We ran HSEsol on MoS3 (molybdenum trisulphide) in Imma and found that its cell volume is 294.2 Å³ and its number of atoms in the cell is 16.

We ran r2SCAN+SOC on ScZrBi in P4/nmm and found that its cell volume (Z = 2) is 146.2 Å³.

When ScCo2Sn in Fm-3m is calculated with DFT-LDA, the cell volume is 221.9 Å³, the number of formula units Z is 4 and the volume per atom is 13.87 Å³.

When kesterite copper zinc tin selenide in I-4 is calculated with r2SCAN+rVV10, the cell volume is 364.3 Å³, the number of atoms in the cell is 16 and the volume per atom is 22.77 Å³.